First-principles data

CaCu2S2 (P-3m1); v2-sregTM; hole effective mass (harmonic mean over directions): 0.480 m₀